First-principles data

We ran DFT-PBEsol on Fe2Ni3Pt3 (P-4m2) and found that its conventional cell volume (8 atoms) is 100.6 Å³.
We ran DFT-r2SCAN on CoIn2Sn (P6_3/mmc) (remark: doubtful) and found that its conventional cell volume is 165.6 Å³ and its number of formula units Z is 2.
We ran rev-vdW-DF2 on Hg5O2 (P-1) and found that its conventional cell volume (Z = 1) is 143.2 Å³ and its volume per atom is 20.46 Å³.
We ran r²SCAN+rVV10 on BaI6Sn2 (R-3m) and found that its conventional cell volume (hexagonal axes) is 1187 Å³, its number of formula units Z is 3 and its volume per atom is 43.97 Å³.
We ran DFT-r2SCAN on FrLi5(BO3)2 (C2/c) and found that its conventional cell volume is 662.5 Å³, its number of atoms in the cell is 56 and its volume per atom is 11.83 Å³.
When Fe2O9Sr3Tc (C2/m) is calculated with r²SCAN+U, the conventional cell volume is 728.4 Å³ and the number of formula units Z is 4.
When BBiCaO4 (C2/m) is calculated with MACE-MPA-0+D3(BJ) (machine-learned potential), the conventional cell volume is 369.5 Å³, the number of atoms in the cell is 28 and the volume per atom is 13.20 Å³.
When Ba5Zr5Ge2S19 (P21/m) is calculated with r²SCAN+rVV10, the conventional cell volume is 1510 Å³ and the number of atoms in the cell is 62.
When Cr2F8KNa (Immm) is calculated with DFT-PBEsol, the conventional cell volume is 345.6 Å³, the number of formula units Z is 2 and the volume per atom is 14.40 Å³.
We ran DFT-r2SCAN on CaMoO4 (P21/c) and found that its conventional cell volume (Z = 4) is 800.9 Å³ and its volume per atom is 33.37 Å³.
When C2MoTa (P4/mmm) is calculated with DFT-PBEsol, the conventional cell volume (Z = 1) is 42.19 Å³.
We ran SevenNet-l3i5 (machine-learned potential) on Au4Cu3 (Immm) and found that its conventional cell volume is 217.1 Å³ and its number of atoms in the cell is 14.
We ran DFT-PBEsol on K4Pd2TeSe3 (Cm) and found that its conventional cell volume (20 atoms) is 573.3 Å³.
We ran r²SCAN+rVV10 on Li3LuI6 (C2) and found that its conventional cell volume (Z = 2) is 645.6 Å³.
When rock-salt IK is calculated with PET-MAD-S 1.6+D3(BJ) (machine-learned potential), the conventional cell volume is 342.7 Å³, the number of formula units Z is 4 and the volume per atom is 42.84 Å³.
When Al2Ge2Mg (P-3m1) is calculated with DFT-r2SCAN, the conventional cell volume is 98.25 Å³ and the number of atoms in the cell is 5.
When InNaTe2 (R-3m) is calculated with r²SCAN+rVV10, the conventional cell volume (hexagonal axes, Z = 3) is 356.6 Å³.
When rutile O2V (P4_2/mnm) is calculated with vdW-DF-cx, the conventional cell volume is 58.26 Å³ and the number of atoms in the cell is 6.
We ran AM05 on InNa2ScSe4 (I-4) (remark: doubtful: it relaxed to a cell whose proportions differ from the given one's by over 8%) and found that its conventional cell volume (16 atoms) is 492.2 Å³ and its volume per atom is 30.76 Å³.
We ran PET-MAD-S 1.6 (machine-learned potential) on LiMgNaSe2 (P3m1) and found that its conventional cell volume is 111.6 Å³ and its number of formula units Z is 1.
We ran DFT-r2SCAN on Ga4Sb2SnTe (I-42m) and found that its conventional cell volume (Z = 2) is 470.3 Å³.
We ran rVV10 on CS2 (Pnma) and found that its conventional cell volume is 300.0 Å³ and its number of formula units Z is 4.
We ran DFT-r2SCAN on Co2Ga2Mg (P4/mbm) and found that its conventional cell volume (10 atoms) is 135.5 Å³.
When AgAlTe2 (I-42d) is calculated with AM05, the conventional cell volume (16 atoms) is 483.3 Å³.